Simulation summary

Within r2SCAN, the Ti-Mo compound Ti3Mo (#166) is found to have a unit-cell volume (hexagonal axes) of 198.6 Å³, a number of atoms in the cell of 12 and a volume per atom of 16.55 Å³.
the Ca-Li-Pb-Bi compound Ca4Li2PbBi (#166) was studied in PET-OMAD-S (machine-learned potential), where its unit-cell volume (hexagonal axes, Z = 3) equals 667.2 Å³.
Ti2NiAl3 (P3m1) was studied in PET-OMat-S (machine-learned potential), where its unit-cell volume equals 92.78 Å³ and its number of formula units Z equals 1.
Ti5W (P4/mmm) was studied in PET-OMat-S (machine-learned potential), where its unit-cell volume equals 102.2 Å³ and its number of formula units Z equals 1.
scandium tantalum phosphide (ScTaP2) (#166) was studied in optB88-vdW, where its unit-cell volume (hexagonal axes, Z = 3) equals 206.6 Å³.
Within r2SCAN, the Ta-Pd-Rh-Al compound Ta2PdRh3Al2 (#107) is found to have a unit-cell volume (Z = 2) of 232.5 Å³ and a volume per atom of 14.53 Å³.
Within r2SCAN, potassium aluminum germanide (KAlGe) (#129) is found to have a unit-cell volume of 152.4 Å³ and a number of atoms in the cell of 6.
AlB2-type CaGa2 was studied in r2SCAN, where its unit-cell volume equals 68.46 Å³, its number of atoms in the cell equals 3 and its volume per atom equals 22.82 Å³.
Within HSE06, gallium aluminum nitride (Ga3AlN4) (#31) is found to have a unit-cell volume of 177.9 Å³, a number of formula units Z of 2 and a volume per atom of 11.12 Å³.
Within PBEsol, Rb2AgHoF6 (P4/mmm) is found to have a unit-cell volume of 188.6 Å³, a number of atoms in the cell of 10 and a volume per atom of 18.86 Å³.
Within r2SCAN, the Ti-Au-Cd compound TiAu5Cd (#8) is found to have a unit-cell volume of 247.2 Å³ and a number of atoms in the cell of 14.
Within BLYP, lithium gold selenide (LiAuSe) (#194) is found to have a unit-cell volume (6 atoms) of 137.0 Å³.